{"formula": "C9H7NS2", "sg": "P21/c, No. 14", "xc": "r2SCAN+rVV10 shifted to the HSE06 gap", "refractive index at long wavelengths": 1.95, "electronic permittivity": 3.80, "refractive index at 589 nm": 2.04, "birefringence at long wavelengths": 0.470, "birefringence at 589 nm": 0.550, "Abbe number": 13}
{"formula": "Pr5Si2O8(SeO3)3F", "sg": "P-1", "xc": "r2SCAN shifted to the HSE06 gap", "refractive index at long wavelengths": 1.86, "electronic permittivity": 3.47, "refractive index at 589 nm": 1.89, "birefringence at long wavelengths": 0.031, "birefringence at 589 nm": 0.033, "Abbe number": 45}
{"formula": "B5 H2 In1 O10", "sg": "C2, No. 5", "xc": "r2SCAN shifted to the HSE06 gap", "refractive index at long wavelengths": 1.68, "electronic permittivity": 2.83, "refractive index at 589 nm": 1.69, "birefringence at long wavelengths": 0.045, "birefringence at 589 nm": 0.046, "Abbe number": 89}
{"formula": "F8 Li5 Ni1", "sg": "Cmmm, No. 65", "xc": "r2SCAN+U shifted to the HSE06 gap", "refractive index at long wavelengths": 1.48, "electronic permittivity": 2.19, "refractive index at 589 nm": 1.50, "birefringence at long wavelengths": 0.105, "birefringence at 589 nm": 0.120, "Abbe number": 37}
{"formula": "Eu1 Ge2 La1 O7", "sg": "C2, No. 5", "xc": "r2SCAN shifted to the HSE06 gap", "refractive index at long wavelengths": 1.74, "electronic permittivity": 3.02, "refractive index at 589 nm": 1.76, "birefringence at long wavelengths": 0.048, "birefringence at 589 nm": 0.050, "Abbe number": 44}
{"formula": "Ca1 Cl2 F2", "sg": "C2/m, No. 12", "xc": "r2SCAN+rVV10 shifted to the HSE06 gap", "refractive index at long wavelengths": 1.65, "electronic permittivity": 2.72, "refractive index at 589 nm": 1.67, "birefringence at long wavelengths": 0.362, "birefringence at 589 nm": 0.392, "Abbe number": 43}
{"formula": "Br4 Fr1 Tl3", "sg": "Cmmm, No. 65", "xc": "r2SCAN+rVV10 shifted to the HSE06 gap", "refractive index at long wavelengths": 2.02, "electronic permittivity": 4.10, "refractive index at 589 nm": 2.11, "birefringence at long wavelengths": 0.005, "birefringence at 589 nm": 0.006, "Abbe number": 16}
{"formula": "Ga1 O3 V1", "sg": "Pnma, No. 62", "xc": "r2SCAN+U shifted to the HSE06 gap", "refractive index at long wavelengths": 2.19, "electronic permittivity": 4.78, "refractive index at 589 nm": 2.30, "birefringence at long wavelengths": 0.274, "birefringence at 589 nm": 0.371, "Abbe number": 8.9}
{"formula": "Bi4 Mn2 Nb4 O23 Sr4", "sg": "C2/m, No. 12", "xc": "r2SCAN+U shifted to the HSE06 gap", "refractive index at long wavelengths": 2.28, "electronic permittivity": 5.18, "refractive index at 589 nm": 2.37, "birefringence at long wavelengths": 0.026, "birefringence at 589 nm": 0.034, "onset of direct absorption at 1 per μm [eV]": 2.83}
{"formula": "Nd1 Rb1 Se2", "sg": "R-3m, No. 166", "xc": "r2SCAN+rVV10 shifted to the HSE06 gap", "refractive index at long wavelengths": 2.27, "electronic permittivity": 5.15, "refractive index at 589 nm": 2.42, "birefringence at long wavelengths": 0.121, "birefringence at 589 nm": 0.169, "Abbe number": 10}
{"formula": "As2 Cu1 F12", "sg": "P-1, No. 2", "xc": "r2SCAN+rVV10 shifted to the HSE06 gap", "refractive index at long wavelengths": 1.46, "electronic permittivity": 2.12, "refractive index at 589 nm": 1.46, "birefringence at long wavelengths": 0.026, "birefringence at 589 nm": 0.028, "Abbe number": 92}
{"formula": "Cs4PbU3O12", "sg": "Im-3m", "xc": "r2SCAN shifted to the HSE06 gap", "refractive index at long wavelengths": 2.10, "electronic permittivity": 4.43, "refractive index at 589 nm": 2.17, "Abbe number": 21, "onset of direct absorption at 1 per μm [eV]": 3.90, "computed onset above band gap [eV]": 0.17}
{"formula": "Na2BaOS", "sg": "Cmcm", "xc": "r2SCAN shifted to the HSE06 gap", "refractive index at long wavelengths": 1.93, "electronic permittivity": 3.74, "refractive index at 589 nm": 2.00, "birefringence at long wavelengths": 0.015, "birefringence at 589 nm": 0.017, "Abbe number": 20}
{"formula": "Ag2Se2O7", "sg": "C2/m", "xc": "r2SCAN shifted to the HSE06 gap", "refractive index at long wavelengths": 1.98, "electronic permittivity": 3.94, "refractive index at 589 nm": 2.10, "birefringence at long wavelengths": 0.095, "birefringence at 589 nm": 0.146, "onset of direct absorption at 1 per μm [eV]": 2.66}
{"formula": "Cs5 O2 Pt1 Se1", "sg": "P4/mmm, No. 123", "xc": "r2SCAN+rVV10 shifted to the HSE06 gap", "refractive index at long wavelengths": 1.90, "electronic permittivity": 3.63, "refractive index at 589 nm": 2.00, "birefringence at long wavelengths": 0.113, "birefringence at 589 nm": 0.181, "onset of direct absorption at 1 per μm [eV]": 2.59}
{"formula": "P2 Pd1 S6", "sg": "C2, No. 5", "xc": "r2SCAN+rVV10 shifted to the HSE06 gap", "refractive index at long wavelengths": 3.36, "electronic permittivity": 11.3, "refractive index at 589 nm": 3.59, "birefringence at long wavelengths": 0.641, "birefringence at 589 nm": 0.400, "onset of direct absorption at 1 per μm [eV]": 1.51}